{"compound": "CdInSbSe", "space_group": "R3m", "method": "r2SCAN meta-GGA", "unit cell volume (hexagonal axes, 12 atoms) [Å³]": 386.3}
{"compound": "LiPtNiGa", "space_group": "F-43m", "method": "HSE06 hybrid DFT", "unit cell volume [Å³]": 199.9, "number of atoms in the cell": 16}
{"compound": "tetragonal AgCoMg₂", "space_group": "P4/mmm", "method": "r2SCAN meta-GGA", "remark": "doubtful: a missing or small moment may come from starting with too little spin, or none", "unit cell volume [Å³]": 62.08, "number of atoms in the cell": 4}
{"compound": "orthorhombic BaGeSe₃", "space_group": "Cmce", "method": "r2SCAN+rVV10", "volume of the conventional unit cell (40 atoms) [Å³]": 1156}
{"compound": "MgCdS2", "space_group": "Pmc21", "method": "r2SCAN+rVV10", "cell volume V [Å³]": 189.8, "number of formula units Z": 2}
{"compound": "orthorhombic InRhMg", "space_group": "Fdd2", "method": "r2SCAN meta-GGA", "volume of the unit cell [Å³]": 410.6, "number of formula units Z": 8, "volume per atom [Å³]": 17.11}
{"compound": "rhombohedral Fe₃MnTi₂", "space_group": "R-3m", "method": "r2SCAN meta-GGA", "unit cell volume (hexagonal axes, Z = 3) [Å³]": 242.3, "volume per atom [Å³]": 13.46}
{"compound": "orthorhombic V₂CN", "space_group": "Amm2", "method": "PET-OMat-S (machine-learned potential)", "cell volume (24 atoms) [Å³]": 230.3}
{"compound": "tetragonal InPt₅Si", "space_group": "P4/mmm", "method": "r2SCAN meta-GGA", "cell volume [Å³]": 111.2, "number of formula units Z": 1, "volume per atom [Å³]": 15.89}
{"compound": "orthorhombic PtPd₃Fe₄", "space_group": "C222", "method": "r2SCAN meta-GGA", "cell volume [Å³]": 220.9, "number of formula units Z": 2}
{"compound": "hexagonal BiCoY₆Sb", "space_group": "P-6", "method": "GGA-PBEsol", "unit cell volume [Å³]": 235.4, "number of atoms in the cell": 9, "volume per atom [Å³]": 26.16}
{"compound": "monoclinic MnOF₂", "space_group": "P2₁/c", "method": "r2SCAN meta-GGA", "unit cell volume [Å³]": 204.3, "number of formula units Z": 4}
{"compound": "tetragonal SnAg₂Ca₃", "space_group": "P4/mmm", "method": "DFT-LDA", "unit cell volume (Z = 1) [Å³]": 143.1}
{"compound": "hexagonal baria", "space_group": "P6₃/mmc", "method": "r2SCAN+rVV10", "conventional cell volume (Z = 2) [Å³]": 98.20}
{"compound": "orthorhombic NiTbMg", "space_group": "Cmcm", "method": "PET-OMat-S (machine-learned potential)", "cell volume V (12 atoms) [Å³]": 255.9}
{"compound": "cubic InCuIrZr", "space_group": "F-43m", "method": "SCAN", "unit cell volume [Å³]": 265.5, "number of formula units Z": 4, "volume per atom [Å³]": 16.59}